Computed values

1. CS2 in Cmce, at 4 GPa: HSE06+BSE ground-state direct-exciton binding energy 0.782 eV
2. Ti3In in Fmmm: HSE calculated Eg 0.00 eV
3. CaCuAl in P-6m2: PET-OMat-S (machine-learned potential) (remark: doubtful: it relaxed to a cell whose proportions differ from the given one's by over 8%) lowest zone-centre optic mode frequency (negative when imaginary) 139.6 cm-1
4. NbPd₆Sn in #123: r²SCAN position of the reflectivity dip 410 nm, reflectance at the dip 57 %